Q: What does DFT-LDA give for Cd2Zn4S5Se (R3m)?
A: The unit cell volume (hexagonal axes) is 755.7 Å³ and the number of atoms in the cell is 36.

Q: What does r2SCAN meta-GGA give for Y3IrPtIn3 (P-6)?
A: The unit cell volume (8 atoms) is 185.0 Å³.

Q: What does PET-MAD-S 1.6 (machine-learned potential) give for monoclinic GeSi2N4 (Pm)?
A: The volume of the unit cell is 153.9 Å³ and the number of formula units Z is 2.

Task: estimate the HSE06 hybrid DFT result for hexagonal Cu2Ta (P6/mmm).
Answer: unit cell volume (Z = 1) 41.16 Å³

Task: estimate the PET-OMat-S (machine-learned potential) result for hexagonal InPtTh (P-62m).
Answer: cell volume (9 atoms) 212.7 Å³ and volume per atom 23.64 Å³

Q: What does r2SCAN+rVV10 give for orthorhombic Al2O2CN2 (Cmc2_1)?
A: The conventional cell volume (28 atoms) is 390.0 Å³.

Task: estimate the DFT (PBE) result for tetragonal Cu4V2ZrSi6 (I4/mmm).
Answer: unit cell volume (26 atoms) 350.7 Å³ and volume per atom 13.49 Å³

Q: What does r2SCAN meta-GGA give for monoclinic CdPb2S2Te (Cm)?
A: The conventional cell volume is 323.8 Å³ and the number of atoms in the cell is 12.

Task: estimate the DFT (PBE) result for tetragonal AgCa5Li2 (P4/mmm).
Answer: volume of the conventional unit cell (8 atoms) 258.7 Å³

Q: What does SevenNet-l3i5 (machine-learned potential) give for cubic FeZrSr2O6 (Fm-3m)?
A: The volume of the conventional unit cell is 530.0 Å³ and the number of formula units Z is 4.

Task: estimate the DFT-LDA result for rutile magnesium difluoride (P4_2/mnm).
Answer: conventional cell volume 64.27 Å³ and number of atoms in the cell 6

Task: estimate the r2SCAN meta-GGA result for rhombohedral PdAg3F8 (R-3m).
Answer: volume of the unit cell (hexagonal axes, Z = 3) 493.2 Å³ and volume per atom 13.70 Å³

Task: estimate the r2SCAN meta-GGA result for monoclinic barium bismuth titanate (Cc).
Answer: cell volume (96 atoms) 1260 Å³

Q: What does DFT (PBEsol) give for tetragonal AgAu3 (I4/mmm)?
A: The unit cell volume is 135.1 Å³ and the number of formula units Z is 2.

Task: estimate the r2SCAN meta-GGA result for tetragonal ZnMgNa2As2 (P-4m2).
Answer: unit-cell volume 129.8 Å³ and number of atoms in the cell 6

Task: estimate the DFT (PBE) result for trigonal NiWP8 (P-31c).
Answer: volume of the conventional unit cell (20 atoms) 296.6 Å³